At the r²SCAN+rVV10 with HSE06 band edges level, cubic VN(100)/chalcopyrite-type CuPN2(101) (remark: this method failed a lab check: a barrier's change between two metals on one substrate) shows a Schottky barrier to the conduction band of 2.12 eV and a Schottky barrier to the valence band of 1.17 eV.
At the r²SCAN with hybrid band edges level, the a-HfSrO3/InGaP2 insulator-semiconductor interface (remark: a learned potential made the glass; this method failed its lab check) shows a conduction-band edge of HfSrO3 above that of InGaP2 of 1.654 eV and a valence-band edge of InGaP2 above that of HfSrO3 of 2.245 eV.
At the r²SCAN with HSE06 band edges level, c-BN(001) covered by La3In (remark: this method failed its lab check) shows a Schottky barrier to the conduction band of 4.43 eV and a Schottky barrier to the valence band of 1.35 eV.
At the r²SCAN+rVV10 with HSE06 band edges level, β-Mo2N(100)/cubic AlAs(110) (remark: this method failed a lab check: a barrier's change between two metals on one substrate) shows a Schottky barrier to the conduction band of 0.950 eV and a Schottky barrier to the valence band of 1.03 eV.